At the r2SCAN, with faces that a learned potential relaxed and DFT didn't level, Ti14Ge3N12 (P-6m2) shows an E_f (5 nm NP, from slabs relaxed by MLIP, not DFT) of -1.500 eV atom⁻¹. At the r2SCAN, with faces that a learned potential relaxed and DFT didn't level, Ti5C3N (R3m) shows an E_f (5 nm NP, from slabs relaxed by MLIP, not DFT) of -0.907 eV atom⁻¹. According to r2SCAN+rVV10, with faces that a learned potential relaxed and DFT didn't, CaGe2O5 (P-1, no. 2) has an E_f (5 nm NP, from slabs relaxed by MLIP, not DFT) of -2.233 eV atom⁻¹. At the r2SCAN+rVV10, with faces that a learned potential relaxed and DFT didn't level, Cs18Br19 (P2/m, no. 10) (face: (3 1 0)) shows an E_f (5 nm NP, from slabs relaxed by MLIP, not DFT) of -1.934 eV atom⁻¹.